With r²SCAN, we obtain for Eu₃P₄Pd₂ (space group C2/m, No. 12) a number of 5d electrons per europium atom in filled states of 1.7, a number of 4f electrons per europium atom in filled states of 6.8, an E_F-referenced center of mass of the occupied Eu 4f partial DOS of -0.30 eV, a number of 4d electrons per palladium atom in filled states of 9.2, an E_F-referenced center of mass of the occupied Pd 4d partial DOS of -3.48 eV and a number of 3p electrons per phosphorus atom in filled states of 3.6.

Calculations on an Ag₃AuY₄(1 0 0) slab (space group P4/mmm, No. 123) (top layer 4 Y, then Ag₃Au) with r²SCAN yield a WF of 3.34 eV.

With HSE, we obtain for a L-FMg₂N(1 0 1) slab (top layer F, then Mg, from the bulk band edges) a surface IP of 4.26 eV.

Calculations on Al₄Ge₂NiY₂ (space group I4/mmm, No. 139) (biaxially strained by -1.2% in the (110) plane) with GGA-PBEsol yield a cell volume per atom of 17.7 Å^3/atom.

With r²SCAN, we obtain for CuNi₂Y₅ (space group I4/mcm, No. 140) a mean interband ε″ (800–2500 nm) of 43.

With r²SCAN+U, we obtain for Fe₃NaO₁₂V₃ (space group P1, No. 1) an E above hull of 13 meV atom⁻¹ and a mass per unit volume of 3.66 g/cm^3.

Calculations on TlY2CuTe4 (space group Cmcm) with r²SCAN+rVV10 yield a ΔE_f of -1.15 eV per atom.

With GGA-PBEsol, we obtain for an AsBa₂Pt₆Si(11-20) slab (space group R-3m, No. 166) (d_slab = 13.4 Å) a density of states N(E) averaged over approximately E_F ± 0.2 eV of 0.343 states/eV per atom.

Calculations on BaMnSe₃Sr (space group Cmcm, No. 63) with r²SCAN+rVV10 yield a calculated band gap E_g of 1.92 eV.

Calculations on FePd2Ga7 (space group I4/mmm) (double counting: fixed, bands: pbesol, kelvin: 600) with PBEsol+DMFT at 600 K with a fixed double counting, paramagnetic yield an energy gap from paramagnetic DMFT of 0.0 eV, an effective mass enhancement from dynamical mean-field theory of 1.78, a coefficient of the T-linear electronic heat capacity per formula unit in DMFT of 26.9 mJ/(mol K²), a largest long-lived local moment along one axis in paramagnetic DMFT of 1.10 μB and a maximum instantaneous local moment along a single axis (DMFT) of 1.98 μB.

With r²SCAN, we obtain for BaBrH₃Sr (space group P3m1, No. 156) a conduction-band effective mass of 0.58 m₀.

With PET-OMat-S (machine-learned potential), we obtain for AuIrSr₄ (space group P4/mmm, No. 123) a G_Hill of 13.84 GPa, a Young's modulus E in the Hill approximation of 36.13 GPa, a C11 of 50.19 GPa, a C12 of 31.12 GPa, a C13 of 13.50 GPa and a C33 of 62.12 GPa.

With r²SCAN, we obtain for Ba4Sr3Ca2 (space group C2/m) a cell volume per atom of 57.7 Å^3/atom.

With r²SCAN, we obtain for Au₁₂Mg₃Sc (space group P4/mmm, No. 123) an imaginary part of the interband dielectric function at 0.5 eV of 106, an imaginary part of the interband dielectric function at 0.75 eV of 48, an imaginary part of the interband dielectric function at 1 eV of 31, an imaginary part of the interband dielectric function at 1.25 eV of 19, an imaginary part of the interband dielectric function at 1.5 eV of 14 and an imaginary part of the interband dielectric function at 2 eV of 8.4.

With r²SCAN, we obtain for HfTi2NiPd3As4 (space group Pm) a cell volume per atom of 16.6 Å^3/atom.

Calculations on Ca2PtSnO6 (space group P21/c) with r²SCAN yield a ΔE_f of -2.11 eV per atom.